At the r2SCAN meta-GGA level, L12 Tl3Yb shows a unit-cell volume (4 atoms) of 108.2 Å³.

At the MACE-MPA-0 (machine-learned potential) level, MgCoO2 (P4/mmm) (remark: not the ground state) shows a cell volume (4 atoms) of 40.10 Å³.

At the r2SCAN meta-GGA level, Hf3TiCr2Si4 (Amm2) shows a volume of the unit cell (20 atoms) of 309.1 Å³.

At the MACE-MPA-0 (machine-learned potential) level, orthorhombic BiBa2RbO5 (Immm) shows a unit-cell volume of 361.5 Å³ and a number of atoms in the cell of 18.

According to r2SCAN meta-GGA, La2RhIn8 (P4/mmm) has a unit-cell volume (11 atoms) of 277.3 Å³.

At the PET-MAD-S 1.6 (machine-learned potential) level, triclinic Tl2MgCaBrCl5 (P1) (remark: doubtful) shows a unit-cell volume (Z = 1) of 274.6 Å³.

At the r2SCAN meta-GGA level, Na2LiBe2F7 (P-421m) shows a unit cell volume of 271.9 Å³ and a number of atoms in the cell of 24.

At the r2SCAN meta-GGA level, orthorhombic In3Zn2La2 (Cmcm) shows a cell volume (Z = 4) of 718.2 Å³ and a volume per atom of 25.65 Å³.